1. SrCa5O6 (C2/m), -0.5% biaxial strain in the (001) plane: r²SCAN static dielectric constant ε_0 15.1
2. Cu₂MnGe (copper manganese germanide) (I4/mmm): r²SCAN, for the best-conducting or the mean polarisation first plasmon energy E_p (best-conducting or mean polarisation) 16.96 eV
3. Cd₂HgAsI₃ (Pm), In_Cd center (site 2 of 2), substitution level 1/8: r²SCAN calculated widest DOS gap near the Fermi level E_F 1.044 eV, calculated HOMO-LUMO gap 0.000 eV
4. TiCuSiP (P4/nmm): r²SCAN (remark: metallic, and in good metals electrons carry most of the heat) B/G ratio 1.57, speed of sound (longitudinal) 7.16 km s⁻¹, v_t 4.20 km s⁻¹, average sound speed v_avg 4.66 km s⁻¹, Debye temperature T_D 581 K, amorphous limit of the lattice thermal conductivity 1.5 W/m-K
5. full-Heusler Co₂MnGa, (1 1 1) surface plane, half a plane of Co termination above Mn: r²SCAN work function φ 4.07 eV
6. GeSn₂Te₃ (P3̄m1): GGA-PBEsol average volume per atom 29.2 Å3/atom
7. La₃Rh₃Te₄ (lanthanum rhodium telluride) (I4̄3d): r²SCAN bare intraband plasma frequency ħω_p 1.16 eV, lowest plasmon energy 0.95 eV, transparency bandwidth above the plasmon resonance 0.00 eV, total solar absorptance of an opaque surface 63 %, visible transmittance T_vis at a film thickness of 10 nm 37 %, average interband dielectric loss factor ε″ over the 800–2500 nm band 7.9
8. CeRu₂Al₁₀ intermetallic (Cmcm): r²SCAN shortest Ru–Al distance 2.57 Å, shortest Al–Al distance 2.62 Å, shortest Ce–Al distance 3.18 Å